Cs$_{2}$Li$_{2}$PuO$_{4}$ (space group C2/m, monoclinic) by r2SCAN -> effective mass of holes at 6° to the bc-plane normal 19 m0
BaIrF$_{6}$ (space group R$\bar{3}$, rhombohedral) by r2SCAN -> hole eff. mass (ab plane) 13 m0, c-axis hole effective mass 11 m0
GeSbF$_{5}$ (space group P1, triclinic) by r2SCAN+rVV10 -> effective hole mass 11° away from the [1$\bar{1}$1] direction 4.2 m0, effective hole mass 15° away from the [10$\bar{1}$] direction 5.1 m0, effective hole mass 14° away from the [111] direction 9.3 m0
C20H11N3 (space group P-1) by r2SCAN+rVV10 -> effective hole mass at 15 degrees from the direction perpendicular to the a–c plane 3.3 m0, hole effective mass m$_{h}$* at 9° from [100] 6.0 m0, hole effective mass at 5 degrees from the direction perpendicular to the ab plane 19 m0
PbSnCl$_{6}$ (space group R$\bar{3}$, rhombohedral) by r2SCAN+rVV10 -> hole eff. mass (ab plane) 2.4 m0, c-axis hole effective mass 4.2 m0
KPu$_{2}$Br$_{5}$ (space group Immm, orthorhombic) by r2SCAN+rVV10 -> effective mass of holes in the a direction 3.8 m0
Ca$_{2}$Cu(PO$_{4}$)$_{2}$ (space group C2/m, monoclinic) by r2SCAN -> hole effective mass m$_{h}$* at 4° from [100] 4.0 m0, hole mass along the b-axis 8.1 m0, hole effective mass at 4 degrees from the direction perpendicular to the ab plane 37 m0
UC10O2N2H10Cl4 (space group P-1) by r2SCAN+rVV10 -> effective mass of holes at 18° to the bc-plane normal 2.6 m0, effective hole mass 10° away from the [1$\bar{1}$1] direction 4.5 m0, effective hole mass 11° away from the [011] direction 37 m0